* Ni$_5$Ba$_6$O$_{15}$ [R32], temperature: 300: Boltzmann equation in PET-OMat, on a structure that the potential relaxed and DFT didn't off-diagonal fraction κ$_{OD}$/κ$_L$ at 300 K (phonon Boltzmann transport, MLFF) 27.71 %, four-phonon scattering fraction for heat-carrying phonons at 300 K (BTE, MLIP) 6.2 %, MFP below which phonons contribute 50% of κ$_{lat}$ at 300 K (ML potential, BTE) 21.8 nm, lattice thermal conductivity along the a axis at 300 K from the Boltzmann transport equation with a machine learning interatomic potential 1.26 W m-1 K-1, MLIP-BTE κ$_l$ ∥ b at 300 K 1.26 W m-1 K-1, phonon thermal conductivity along the c axis at 300 K from the BTE with an ML potential 1.82 W m-1 K-1
* Al$_4$HgAs$_4$Te [Imm2], temperature: 300: Boltzmann equation in PET-MAD, on a structure that the potential relaxed and DFT didn't off-diagonal fraction κ$_{OD}$/κ$_L$ at 300 K (phonon Boltzmann transport, MLFF) 4.90 %, four-phonon scattering fraction for heat-carrying phonons at 300 K (BTE, MLIP) 14.2 %, MFP below which phonons contribute 50% of κ$_{lat}$ at 300 K (ML potential, BTE) 12.2 nm, lattice thermal conductivity along the a axis at 300 K from the Boltzmann transport equation with a machine learning interatomic potential 3.88 W m-1 K-1, MLIP-BTE κ$_l$ ∥ b at 300 K 3.11 W m-1 K-1, phonon thermal conductivity along the c axis at 300 K from the BTE with an ML potential 0.98 W m-1 K-1
* Al$_2$GeS [I-42d], temperature: 300: Boltzmann equation in PET-MAD, on a structure that the potential relaxed and DFT didn't off-diagonal fraction κ$_{OD}$/κ$_L$ at 300 K (phonon Boltzmann transport, MLFF) 1.00 %, four-phonon scattering fraction for heat-carrying phonons at 300 K (BTE, MLIP) 11.0 %, MFP below which phonons contribute 50% of κ$_{lat}$ at 300 K (ML potential, BTE) 183.6 nm, lattice thermal conductivity along the a axis at 300 K from the Boltzmann transport equation with a machine learning interatomic potential 17.20 W m-1 K-1, MLIP-BTE κ$_l$ ∥ b at 300 K 17.20 W m-1 K-1, phonon thermal conductivity along the c axis at 300 K from the BTE with an ML potential 16.40 W m-1 K-1